1. tetragonal La3Mg2 in I4/mmm: r²SCAN mean Bader basin volume (La) 34.8 Å³, mean Bader basin volume (Mg) 30.4 Å³
2. orthorhombic La11Co4Ga9 in Cmmm: r²SCAN states at the Fermi level 0.66 per eV per atom